Computed values

Q: What does r2SCAN + SOC give for CB electrons in SrBiF7 (space group P2_1/m)?
A: The max. power factor/τ (T = 300 K) is 3.7 ×10¹⁰ W/(m K² s), the max. power factor/τ (T = 600 K) is 9.2 ×10¹⁰ W/(m K² s) and the max. power factor/τ (T = 900 K) is 13 ×10¹⁰ W/(m K² s).

Q: What does r2SCAN + SOC give for holes in LaY3S6 (space group P21/m)?
A: The max. power factor/τ (T = 300 K) is 4.2 ×10¹⁰ W/(m K² s), the max. power factor/τ (T = 600 K) is 8.5 ×10¹⁰ W/(m K² s) and the max. power factor/τ (T = 900 K) is 11 ×10¹⁰ W/(m K² s).

Q: What does HSE06 + SOC give for CB electrons in half-Heusler FeZrTe?
A: The max. power factor/τ (T = 300 K) is 35 ×10¹⁰ W/(m K² s), the max. power factor/τ (T = 600 K) is 90 ×10¹⁰ W/(m K² s) and the max. power factor/τ (T = 900 K) is 130 ×10¹⁰ W/(m K² s).

Task: estimate the HSE06 + SOC result for CB electrons in keatite silicon(IV) oxide.
Answer: max. power factor/τ (T = 300 K) 3.0 ×10¹⁰ W/(m K² s), max. power factor/τ (T = 600 K) 8.4 ×10¹⁰ W/(m K² s) and max. power factor/τ (T = 900 K) 16 ×10¹⁰ W/(m K² s)

Q: What does HSE06 + SOC give for CB electrons in SrGeO4H2 (space group I-42d)?
A: The max. power factor/τ (T = 300 K) is 2.7 ×10¹⁰ W/(m K² s), the max. power factor/τ (T = 600 K) is 7.5 ×10¹⁰ W/(m K² s) and the max. power factor/τ (T = 900 K) is 14 ×10¹⁰ W/(m K² s).

Q: What does r2SCAN + SOC give for electrons in C6H12O14P2Zn (space group P-1)?
A: The max. power factor/τ (T = 300 K) is 7.8 ×10¹⁰ W/(m K² s), the max. power factor/τ (T = 600 K) is 11 ×10¹⁰ W/(m K² s) and the max. power factor/τ (T = 900 K) is 11 ×10¹⁰ W/(m K² s).

Q: What does HSE06 + SOC give for holes in the valence band of Zn2TeSe (space group P-4m2)?
A: The peak relaxation-time-normalized power factor at 300 K with S at least 100 μV K⁻¹ in absolute value is 5.0 ×10¹⁰ W/(m K² s).

Q: What does r2SCAN + SOC give for CB electrons in CuPt-ordered InGaAs2 (remark: The undoped crystal's own electrons and holes change the coefficient by 10 μV/K or more up to 10¹⁸ per cm³ at 600 K and up to 10¹⁹ at 900 K, and the second set's often at heavier doping and lower temperature too. Those values hang on the gap, and on giving electrons and holes the same relaxation time. r2SCAN usually makes a gap too narrow. HSE06 gives these bands a gap of 0.38 eV)?
A: The max. power factor/τ (T = 300 K) is 0.60 ×10¹⁰ W/(m K² s), the max. power factor/τ (T = 600 K) is 2.7 ×10¹⁰ W/(m K² s) and the max. power factor/τ (T = 900 K) is 6.6 ×10¹⁰ W/(m K² s).

Task: estimate the HSE06 + SOC result for holes in the valence band of Na6(SO4)2ClF (space group Fm-3m) (remark: The holes are so heavy that they may hop rather than move in bands, which the calculation assumes).
Answer: max. power factor/τ (T = 300 K) 4.9 ×10¹⁰ W/(m K² s), max. power factor/τ (T = 600 K) 7.5 ×10¹⁰ W/(m K² s) and max. power factor/τ (T = 900 K) 7.6 ×10¹⁰ W/(m K² s)

Task: estimate the r2SCAN + SOC result for CB electrons in PdSnSe4 (space group C2/m) (remark: The undoped crystal's own electrons and holes change the coefficient by 10 μV/K or more up to 10¹⁹ per cm³ at 300 K, up to 10²⁰ at 600 K and up to 10²⁰ at 900 K, and the second set's often at heavier doping and lower temperature too. Those values hang on the gap, and on giving electrons and holes the same relaxation time. r2SCAN usually makes a gap too narrow. HSE06 gives these bands a gap of 0.32 eV).
Answer: max. power factor/τ (T = 300 K) 23 ×10¹⁰ W/(m K² s), max. power factor/τ (T = 600 K) 60 ×10¹⁰ W/(m K² s) and max. power factor/τ (T = 900 K) 81 ×10¹⁰ W/(m K² s)

Q: What does r2SCAN + SOC give for holes in the valence band of BaCa2As2 (space group P-3m1)?
A: The max. power factor/τ (T = 300 K) is 20 ×10¹⁰ W/(m K² s), the max. power factor/τ (T = 600 K) is 27 ×10¹⁰ W/(m K² s) and the max. power factor/τ (T = 900 K) is 28 ×10¹⁰ W/(m K² s).

Q: What does HSE06 + SOC give for CB electrons in BaSr2Ti2O7 (space group I4/mmm)?
A: The max. power factor/τ (T = 300 K) is 9.3 ×10¹⁰ W/(m K² s), the max. power factor/τ (T = 600 K) is 21 ×10¹⁰ W/(m K² s) and the max. power factor/τ (T = 900 K) is 31 ×10¹⁰ W/(m K² s).

Task: estimate the HSE06 + SOC result for holes in the valence band of CoSbP (space group P2_1/c).
Answer: peak relaxation-time-normalized power factor at 300 K with S at least 100 μV K⁻¹ in absolute value 7.4 ×10¹⁰ W/(m K² s) and peak relaxation-time-normalized power factor at 600 K with S at least 100 μV K⁻¹ in absolute value 27 ×10¹⁰ W/(m K² s)

Q: What does r2SCAN + SOC give for holes in the valence band of AgZn2AlTe4 (space group I-42m)?
A: The max. power factor/τ (T = 300 K) is 6.0 ×10¹⁰ W/(m K² s), the max. power factor/τ (T = 600 K) is 18 ×10¹⁰ W/(m K² s) and the max. power factor/τ (T = 900 K) is 34 ×10¹⁰ W/(m K² s).

Task: estimate the HSE06 + SOC result for holes in the valence band of CuH10C10P2O2I (space group C2).
Answer: max. power factor/τ (T = 300 K) 12 ×10¹⁰ W/(m K² s), max. power factor/τ (T = 600 K) 15 ×10¹⁰ W/(m K² s) and max. power factor/τ (T = 900 K) 17 ×10¹⁰ W/(m K² s)

Q: What does HSE06 + SOC give for holes in the valence band of rucklidgeite (PbBi2Te4) (space group R-3m)?
A: The max. power factor/τ (T = 300 K) is 18 ×10¹⁰ W/(m K² s) and the max. power factor/τ (T = 600 K) is 37 ×10¹⁰ W/(m K² s).

Q: What does HSE06 + SOC give for holes in the valence band of ZnBeTe2 (space group Pmn2_1)?
A: The peak relaxation-time-normalized power factor at 300 K with S at least 100 μV K⁻¹ in absolute value is 2.6 ×10¹⁰ W/(m K² s) and the peak relaxation-time-normalized power factor at 600 K with S at least 100 μV K⁻¹ in absolute value is 12 ×10¹⁰ W/(m K² s).

Q: What does r2SCAN + SOC give for holes in the valence band of Cd4Te3Se (space group P-43m) (remark: The undoped crystal's own electrons and holes change the coefficient by 10 μV/K or more up to 10¹⁸ per cm³ at 900 K, and the second set's often at heavier doping and lower temperature too. Those values hang on the gap, and on giving electrons and holes the same relaxation time. r2SCAN usually makes a gap too narrow. HSE06 gives these bands a gap of 1.17 eV)?
A: The max. power factor/τ (T = 300 K) is 5.9 ×10¹⁰ W/(m K² s), the max. power factor/τ (T = 600 K) is 17 ×10¹⁰ W/(m K² s) and the max. power factor/τ (T = 900 K) is 33 ×10¹⁰ W/(m K² s).

Task: estimate the r2SCAN + SOC result for holes in the valence band of La2(CN2)NCl (space group Cmmm).
Answer: max. power factor/τ (T = 300 K) 7.4 ×10¹⁰ W/(m K² s), max. power factor/τ (T = 600 K) 14 ×10¹⁰ W/(m K² s) and max. power factor/τ (T = 900 K) 18 ×10¹⁰ W/(m K² s)

Task: estimate the HSE06 + SOC result for holes in the valence band of CdZnTe2 (space group Cm).
Answer: peak relaxation-time-normalized power factor at 300 K with S at least 100 μV K⁻¹ in absolute value 4.8 ×10¹⁰ W/(m K² s)

Q: What does HSE06 + SOC give for holes in the valence band of silicon(IV) selenide (SiSe2) (space group I4/mcm)?
A: The max. power factor/τ (T = 300 K) is 5.1 ×10¹⁰ W/(m K² s), the max. power factor/τ (T = 600 K) is 16 ×10¹⁰ W/(m K² s) and the max. power factor/τ (T = 900 K) is 27 ×10¹⁰ W/(m K² s).

Q: What does r2SCAN + SOC give for holes in the valence band of niobium oxide trifluoride (NbOF3) (space group Cmcm)?
A: The max. power factor/τ (T = 300 K) is 18 ×10¹⁰ W/(m K² s), the max. power factor/τ (T = 600 K) is 36 ×10¹⁰ W/(m K² s) and the max. power factor/τ (T = 900 K) is 48 ×10¹⁰ W/(m K² s).

Task: estimate the HSE06 + SOC result for CB electrons in orthorhombic germanium(II) selenide.
Answer: max. power factor/τ (T = 300 K) 28 ×10¹⁰ W/(m K² s), max. power factor/τ (T = 600 K) 67 ×10¹⁰ W/(m K² s) and max. power factor/τ (T = 900 K) 110 ×10¹⁰ W/(m K² s)

Q: What does HSE06 + SOC give for CB electrons in C6H10CdCl4N2 (space group P2_1/c)?
A: The max. power factor/τ (T = 300 K) is 4.8 ×10¹⁰ W/(m K² s), the max. power factor/τ (T = 600 K) is 9.9 ×10¹⁰ W/(m K² s) and the max. power factor/τ (T = 900 K) is 12 ×10¹⁰ W/(m K² s).

Q: What does r2SCAN + SOC give for CB electrons in Sr3CaO4 (space group Cmmm)?
A: The max. power factor/τ (T = 300 K) is 10 ×10¹⁰ W/(m K² s), the max. power factor/τ (T = 600 K) is 30 ×10¹⁰ W/(m K² s) and the max. power factor/τ (T = 900 K) is 55 ×10¹⁰ W/(m K² s).

Q: What does HSE06 + SOC give for holes in the valence band of Zr2Pd2AlBi (space group I-42d)?
A: The max. power factor/τ (T = 300 K) is 15 ×10¹⁰ W/(m K² s), the max. power factor/τ (T = 600 K) is 36 ×10¹⁰ W/(m K² s) and the max. power factor/τ (T = 900 K) is 47 ×10¹⁰ W/(m K² s).

Q: What does r2SCAN + SOC give for holes in the valence band of Ag2Al2TeSe3 (space group C2)?
A: The peak relaxation-time-normalized power factor at 300 K with S at least 100 μV K⁻¹ in absolute value is 15 ×10¹⁰ W/(m K² s).

Q: What does r2SCAN + SOC give for CB electrons in half-Heusler MgCuSb (remark: The undoped crystal's own electrons and holes change the coefficient by 10 μV/K or more up to 10²¹ per cm³ at 300 K, up to 10²¹ at 600 K and up to 10²¹ at 900 K, and the second set's often at heavier doping and lower temperature too. Those values hang on the overlap, and on giving electrons and holes the same relaxation time. r2SCAN can close a real gap. HSE06 gives these bands no gap)?
A: The max. power factor/τ (T = 300 K) is 1.2 ×10¹⁰ W/(m K² s), the max. power factor/τ (T = 600 K) is 4.7 ×10¹⁰ W/(m K² s) and the max. power factor/τ (T = 900 K) is 10 ×10¹⁰ W/(m K² s).

Q: What does hybrid DFT (HSE06) give for CB electrons in praseodymium oxide iodide (PrOI) (space group P4/nmm)?
A: The max. power factor/τ (T = 300 K) is 31 ×10¹⁰ W/(m K² s), the max. power factor/τ (T = 600 K) is 63 ×10¹⁰ W/(m K² s) and the max. power factor/τ (T = 900 K) is 87 ×10¹⁰ W/(m K² s).

Task: estimate the HSE06 + SOC result for CB electrons in rubidium tetrafluoroaluminate (RbAlF4) (space group P4/mmm).
Answer: max. power factor/τ (T = 300 K) 3.0 ×10¹⁰ W/(m K² s), max. power factor/τ (T = 600 K) 8.3 ×10¹⁰ W/(m K² s) and max. power factor/τ (T = 900 K) 15 ×10¹⁰ W/(m K² s)

Task: estimate the HSE06 + SOC result for holes in BaSrTa2O7 (space group Immm).
Answer: max. power factor/τ (T = 300 K) 9.3 ×10¹⁰ W/(m K² s), max. power factor/τ (T = 600 K) 17 ×10¹⁰ W/(m K² s) and max. power factor/τ (T = 900 K) 25 ×10¹⁰ W/(m K² s)

Q: What does r2SCAN + SOC give for CB electrons in SrLa2O4 (space group Fd-3m)?
A: The peak relaxation-time-normalized power factor at 300 K with S at least 100 μV K⁻¹ in absolute value is 5.8 ×10¹⁰ W/(m K² s).